Computed values

In₃P₂As in I-4m2, tetragonal
functional: PBEsol
cell volume: 315.8 Å³
number of formula units Z: 2

Cd₂Ga₂Sn₃ in P1, triclinic
functional: r²SCAN
cell volume: 169.5 Å³
number of atoms in the cell: 7

Ta₂HfAl₉ in Fmmm, orthorhombic
functional: r²SCAN
cell volume: 771.1 Å³
number of formula units Z: 4
volume per atom: 16.07 Å³

Heusler Pd2ZrAl in Fm-3m
functional: r²SCAN
cell volume (Z = 4): 266.1 Å³

Sc4GeO8 in C2/m
functional: rigid-ion Morse (force field)
cell volume: 337.1 Å³
number of atoms in the cell: 26

Nb₂Co₂₁B₆ in Fm-3m, cubic
functional: r²SCAN
cell volume: 1143 Å³
number of atoms in the cell: 116

K2NiF4-type Sr₂CrO₄
functional: MACE-MPA-0 (machine-learned potential)
remark: not the ground state
cell volume (14 atoms): 189.1 Å³

Pb₂(CO₃)(SeO₃) in R3m, rhombohedral
functional: r2SCAN+rVV10
cell volume (hexagonal axes): 428.7 Å³
number of atoms in the cell: 30
volume per atom: 14.29 Å³

NaScZrTe₄ in R3m, rhombohedral
functional: r2SCAN+rVV10
cell volume (hexagonal axes, Z = 3): 614.5 Å³

MoRe in Cmmm, orthorhombic
functional: PBE
cell volume (4 atoms): 61.44 Å³

GdCuGa₄ in Cmcm, orthorhombic
functional: PBE+U
cell volume: 439.9 Å³
number of atoms in the cell: 24

BaSrN6Cl2 in Pm
functional: PBEsol
cell volume: 176.3 Å³
number of formula units Z: 1

BaSrHf₂N₄ in P4mm, tetragonal
functional: r2SCAN+rVV10
cell volume: 137.0 Å³
number of formula units Z: 1

TaNi in P4/nmm, tetragonal
functional: r²SCAN
cell volume (4 atoms): 57.01 Å³

Ga₂SiS in I-42d, tetragonal
functional: HSE06
cell volume (Z = 4): 347.4 Å³

NaInPI in R3m, rhombohedral
functional: PBEsol
cell volume (hexagonal axes): 323.0 Å³
number of atoms in the cell: 12
volume per atom: 26.92 Å³